Computed values

## amorphous La2Hf2O7, interstitial O, mean over sites
hybrid DFT (HSE06) results
remark: this method failed its lab check; a learned potential made the glass
donor level (+1/0) above Ev: 0.74 eV
donor level (+1/0) below Ec: 4.59 eV
acceptor level (0/-1) above Ev: 2.22 eV
acceptor level (0/-1) below Ec: 3.11 eV
double acceptor level (-1/-2) above Ev: 1.28 eV
double acceptor level (-1/-2) below Ec: 4.05 eV

## AlIn3N2SbP (space group Cm, #8)
SCAN results
density of states within about 0.2 eV of the Fermi energy: 0.092 states/eV per atom

## TiLi3RbS4 (space group P-43m, #215)
HSEsol results
net spin moment: 0.00 Bohr magnetons per atom

## (11-20)-oriented Ga3N2P surface (space group P3m1, #156), 5.1 Å film
DFT (PBEsol) results
computed Eg: 0.81 eV

## BaNbO(IO3)5 (space group Cc)
DFT (r2SCAN) results
hole effective mass along [100]: 3.2 mₑ
hole effective mass along the b axis: 8.8 mₑ
out-of-plane hole effective mass (⊥ ab): 23 mₑ

## Ti3CoSi2 (space group Pnnm), (100) surface, 12.6 Å film
DFT (r2SCAN) results
average nearest-neighbour interatomic distance: 2.410 Å
separation of the film's two opposite outermost atomic planes: 12.01 Å
shortest interatomic distance d_min: 2.267 Å

## Ga6NiY (space group P4/mmm, #123)
DFT (r2SCAN) results
ε′(633 nm): 0.62
imaginary part of the dielectric function at 633 nm: 26

## Mg3Sc4Ir (space group P4/mmm)
DFT (r2SCAN) results
remark: doubtful
net spin moment: 0.05 Bohr magnetons per atom